* sodium tellurate(IV) (Na2TeO3) [P2_1/c]: DFT (r2SCAN) electrons per atom (filled shells, Te 5s) 1.3, band centre from the valence band top (filled shells, Te 5s) -8.12 eV, electrons per atom (filled shells, Te 5p) 2.0, band centre from the valence band top (filled shells, Te 5p) -4.10 eV, electrons per atom (filled shells, O 2p) 5.1, band centre from the valence band top (filled shells, O 2p) -2.34 eV
* Sr2Ru0.733Rh0.267O4 [I4/mmm], chemically disordered alloy: DFT (r2SCAN) volume 13.8 Å³ per atom